LiTa3Ir4Sb4 in I-42m, tetragonal by r2SCAN → lithium electric field gradient (Vzz) 0.018 ×10²¹ V/m², (Vxx − Vyy)/Vzz at the Li site 0.00, absolute value of eQV_zz/h at the lithium nucleus 0.018 MHz, highest Li NQR frequency 0.009 MHz
FePd4Au3 in P4/mmm by r2SCAN → formation energy from the elements -0.13 eV per atom